First-principles data

Q: What does r2SCAN with HSE06 band edges give for chlorine replacing oxygen (Cl_O) in scheelite-type LuVO4 (in the growth that favours it most) (remark: further charges may be stable)?
A: The charge-state 0 formation energy (EF at the VB maximum) is 1.89 eV.